BSe [R3̄m]
functional: r²SCAN
vertical energy gap from the conduction band edge to the next band up: 1.03 eV
minimum splitting between the top two valence bands near the VBM: 0.76 eV
smallest principal effective mass of holes: 0.29 m_0
effective hole mass mh* along the direction of largest mass: 1.82 m_0
absolute VBM offset between spin channels: 0.00 eV
energy separation to the next band at the valence band maximum: 0.84 eV